Q: What does r2SCAN+rVV10 give for AgB2PO6 (space group C2/c, No. 15)?
A: The rigidity modulus is 26.5 GPa, the elastic modulus is 66.8 GPa, the Poisson's ratio is 0.26, the ρ is 3.83 g/cm3, the inverse volume compressibility is 38.7 GPa and the Ranganathan–Ostoja-Starzewski anisotropy index is 2.0.

Task: estimate the r2SCAN+rVV10 result for the copper tantalum selenide Cu2TaSe4 (space group P-42m, No. 111).
Answer: rigidity modulus 13.6 GPa, elastic modulus 34.9 GPa, Poisson's ratio 0.28, ρ 6.15 g/cm3, inverse volume compressibility 21.1 GPa and Ranganathan–Ostoja-Starzewski anisotropy index 4.0